Simulation summary

Calculations on the (10-1) facet of TaVO4 (P21/c) (terminated by 2 O over TaV, from the bulk band edges) with DFT-HSE06 yield a CBM depth below vacuum of 4.86 eV. Calculations on the (112) facet of HfZr3O8 (I-42m) (terminated by 2 O over 2 O and HfZr3, from the bulk band edges) with DFT-r2SCAN yield a CBM depth below vacuum of 2.81 eV. With DFT-r2SCAN, we obtain for the (10-10) facet of La3CoAlS7 (P63) (terminated by S over 2 Co, from the bulk band edges) a CBM depth below vacuum of 5.37 eV. With r²SCAN+U, we obtain for the (211) facet of RbMnCl3 (Pm-3m) (terminated by a half-occupied layer of Cl over RbMnCl, from the bulk band edges) a CBM depth below vacuum of 2.96 eV. With vdW-DF3-opt2, we obtain for the (10-10) facet of Tl2ZrF6 (P-3m1) (21.0 Å thick layer) a CBM depth below vacuum of 2.47 eV. Calculations on the (101) surface of AgCuInGaTe4 (I-4) (ending in Ag over Te, from the bulk band edges) with DFT-HSE06 yield a CBM depth below vacuum of 4.09 eV. Calculations on the (100) facet of Al6AsSb5 (C2) (19.3 Å thick layer) with DFT-r2SCAN yield a CBM depth below vacuum of 4.18 eV. With HISS+SOC, we obtain for the (100) facet of Al5P2As3 (C2) (17.7 Å thick layer) a CBM depth below vacuum of 4.47 eV.